Ca5PdAu2 in Pbam, orthorhombic by r2SCAN → minimum calcium–palladium bond distance d_min 2.86 Å, minimum calcium–gold bond distance d_min 3.06 Å
ordered Sr0.5Ca0.5SnO3 in Pmn2_1, orthorhombic by r2SCAN → minimum tin–oxygen bond distance d_min 2.06 Å, minimum calcium–oxygen bond distance d_min 2.37 Å, minimum strontium–oxygen bond distance d_min 2.46 Å
V3RhC in C2/m, monoclinic by r2SCAN → minimum vanadium–carbon bond distance d_min 1.94 Å, minimum vanadium–rhodium bond distance d_min 2.52 Å
HfTi4N6 in Cmcm, orthorhombic by r2SCAN → minimum titanium–nitrogen bond distance d_min 1.97 Å, minimum hafnium–nitrogen bond distance d_min 2.16 Å